DFT results

With r²SCAN+U, we obtain for YbUO4 [R-3m] a cell volume V (hexagonal axes) of 226.6 Å³, a number of atoms in the cell of 18 and a volume per atom of 12.59 Å³.
Calculations on monoclinic LiRuO3 [P21/m, no. 11] with r2SCAN yield a cell volume V of 115.1 Å³ and a number of atoms in the cell of 10.